Simulation summary

We ran HSE06 hybrid DFT on K2Na2PbO4 [C2/m] and found that its min. optical phonon freq. at Γ (imag. as negative) is 90.04 cm-1. When TiCoSi [P4/nmm] (at 15 GPa) is calculated with r2SCAN meta-GGA, the min. optical phonon freq. at Γ (imag. as negative) is 186.0 cm-1. We ran r2SCAN meta-GGA on Al4N3P [P-43m] and found that its min. optical phonon freq. at Γ (imag. as negative) is 255.4 cm-1, its average κL at 300 K is 73.11 W/mK and its isotropic average of the lattice thermal conductivity tensor at 300 K in the absence of isotopic disorder is 73.13 W/mK. When NaAgGa2S4 [I-4] is calculated with HSE06 hybrid DFT, the min. optical phonon freq. at Γ (imag. as negative) is 56.08 cm-1. We ran PET-OMAD-S (machine-learned potential) on SnPb4Se2Te3 [R3m] and found that its min. optical phonon freq. at Γ (imag. as negative) is 31.63 cm-1. We ran r2SCAN meta-GGA on GeSiO4 [C222_1] and found that its min. optical phonon freq. at Γ (imag. as negative) is 64.66 cm-1. When InAl2B2Sb4P [Imm2] is calculated with MACE-MPA-0 (machine-learned potential), the min. optical phonon freq. at Γ (imag. as negative) is 52.27 cm-1. We ran SevenNet-0 (machine-learned potential) on Hg5Se4Te [R3m] (uniaxial [0001] strain of -2.4%) and found that its min. optical phonon freq. at Γ (imag. as negative) is 12.77 cm-1.